compound & symmetry & theory & remark & result \\
\hline
InPt4NiFe2 & Fmmm & r²SCAN & - & cell volume V 934.7 Å³; number of atoms in the cell 64 \\
Ag6SbPTe6 & R3m & MACE-MPA-0 (machine-learned potential) & - & unit-cell volume (hexagonal axes) 1230 Å³; number of formula units Z 3 \\
NiAs-type NbS & - & r²SCAN & doubtful: it relaxed to a cell whose proportions differ from the given one's by over 8% & volume of the unit cell 64.56 Å³; number of atoms in the cell 4; volume per atom 16.14 Å³ \\
Zr2GeTiO8 & I-4 & AM05 & - & cell volume 252.6 Å³; number of formula units Z 2 \\
B4NPAs2 & P-4m2 & GFN1-xTB (tight binding) & - & conventional cell volume (Z = 1) 88.31 Å³ \\
NbTaK6Se16 & C2 & SevenNet-0 (machine-learned potential) & - & unit-cell volume 1532 Å³; number of formula units Z 2 \\
InBAs2 & P3m1 & GGA-PBE & - & volume of the unit cell 168.8 Å³; number of formula units Z 2; volume per atom 21.09 Å³ \\
Sr2ZnPBi & Cmc2_1 & r²SCAN & - & conventional cell volume 584.4 Å³; number of atoms in the cell 20 \\